Computed values

Au2InSn2Si3 (P63/mmc) by DFT (r2SCAN) => unit cell volume (Z = 2) 333.0 Å³
AgZn$_{2}$Al (Pmm2, #25) by DFT (r2SCAN) => unit cell volume 61.32 Å³, number of atoms in the cell 4
Ti$_{2}$GaZn$_{3}$ (R$\bar{3}$m, #166) by DFT (PBEsol) => unit cell volume (hexagonal axes) 260.7 Å³, number of formula units Z 3
KAsTe$_{2}$ (R3m, #160) by TPSS => unit cell volume (hexagonal axes, Z = 3) 395.4 Å³
Ru3Co2Al5 (P2/m) by DFT (PBEsol) => unit cell volume (Z = 1) 124.9 Å³
ScLa$_{2}$FeO$_{6}$ (R$\bar{3}$, #148) by DFT (PBEsol) (remark: not the ground state; doubtful) => unit cell volume (hexagonal axes) 374.8 Å³, number of atoms in the cell 30, volume per atom 12.49 Å³
Hf3V2Ga6 (Pmmn) by DFT (r2SCAN) => unit cell volume (Z = 2) 367.4 Å³
Ti$_{8}$SnGe$_{16}$O$_{47}$ (P1, #1) by hybrid DFT (HSE06) => unit cell volume 938.9 Å³, number of atoms in the cell 72, volume per atom 13.04 Å³